First-principles data

Pb3Si3N8 (Pm, #6); GGA-PBEsol; cell volume V (Z = 1): 194.1 Å³; volume per atom: 13.87 Å³
BN (P-6m2, #187); LDA; cell volume V (Z = 2): 34.61 Å³
Sr2SSe (R-3m, #166); r²SCAN; cell volume V (hexagonal axes): 351.1 Å³; number of atoms in the cell: 12; volume per atom: 29.26 Å³
B2 RuHf (Pm-3m, #221); PW91; cell volume V (Z = 1): 34.14 Å³
Li2HfWO6 (R-3); GGA-PBEsol; cell volume V (hexagonal axes): 321.7 Å³; number of formula units Z: 3
MoNbZr2N4 (Pmm2, #25); HSE; cell volume V (Z = 1): 87.49 Å³; volume per atom: 10.94 Å³
CoPt4 (I4/m); GGA-PBEsol; cell volume V: 142.8 Å³; number of formula units Z: 2
AgAuP3 (C2/m); r²SCAN; cell volume V: 390.6 Å³; number of atoms in the cell: 20
Sc22KC17 (P-1, #2); r²SCAN; cell volume V: 626.0 Å³; number of atoms in the cell: 40
PtLa2Se2 (Pnma, #62); r2SCAN+rVV10; cell volume V: 550.0 Å³; number of formula units Z: 4
Al2Ga3BP6 (P3m1, #156); GGA-PBEsol; cell volume V (Z = 1): 225.7 Å³
InPd2Ca2 (C2/c, #15); r2SCAN+rVV10; cell volume V: 451.8 Å³; number of atoms in the cell: 20; volume per atom: 22.59 Å³
MoNb2ZrN4 (P3m1, #156); GGA-PBEsol; cell volume V (Z = 1): 85.49 Å³
AuAgCl4 (C2/m, #12); HSE06+D3; cell volume V: 334.3 Å³; number of atoms in the cell: 12
MoCdN2 (P63mc, #186); BLYP; cell volume V: 102.8 Å³; number of atoms in the cell: 8; volume per atom: 12.85 Å³
HfBaSe3 (R-3c, #167); HSE; cell volume V (hexagonal axes): 842.7 Å³; number of formula units Z: 6; volume per atom: 28.09 Å³
SnHgS2 (Amm2, #38); rev-vdW-DF2; cell volume V: 190.5 Å³; number of atoms in the cell: 8
VS3 (P-1, #2); r2SCAN+D3(BJ); cell volume V: 141.2 Å³; number of formula units Z: 2
HgZr2ScN (P4/mmm, #123); r²SCAN; cell volume V (5 atoms): 88.79 Å³
Ca6SeTeS4 (C2, #5); r2SCAN+D3(BJ)-ATM; cell volume V: 593.8 Å³; number of formula units Z: 2
ZnHgTe2 (P-4m2, #115); revPBE+D3(BJ); cell volume V (4 atoms): 124.9 Å³
CrRbSe2 (C2/c, #15); SevenNet-0 (machine-learned potential); cell volume V: 530.3 Å³; number of formula units Z: 4; volume per atom: 33.14 Å³
ZnBa4O (Cmcm, #63); r²SCAN; cell volume V: 1082 Å³; number of atoms in the cell: 24
TiZrPb2S6 (Amm2, #38); optB88-vdW; cell volume V: 496.9 Å³; number of formula units Z: 2
V3P2O8 (P4332, #212); HSE; cell volume V: 538.2 Å³; number of formula units Z: 4
Al9MgSc2 (P4/mmm, #123); r²SCAN; cell volume V: 205.7 Å³; number of formula units Z: 1
CuNi (Amm2, #38); RPBE; cell volume V: 46.94 Å³; number of atoms in the cell: 4
Sn5Ge6C (P3m1, #156); MS-PBEl; cell volume V: 316.5 Å³; number of formula units Z: 1; volume per atom: 26.38 Å³
Bi2Sn2RbCs (Cm, #8); GGA-PBEsol; cell volume V: 985.6 Å³; number of atoms in the cell: 24; volume per atom: 41.07 Å³
GaMo2C (R3m, #160); TPSS; cell volume V (hexagonal axes, 12 atoms): 157.8 Å³
Ge9Sn (R3m, #160); LDA; cell volume V (hexagonal axes): 701.5 Å³; number of formula units Z: 3; volume per atom: 23.38 Å³
Ti4GaN2 (Cmcm); r²SCAN; cell volume V: 345.8 Å³; number of atoms in the cell: 28